DFT results

DFT (r2SCAN) gives trigonal Al2CuNaO4 [#164] a net magnetic moment μ of 0.00 μB per atom.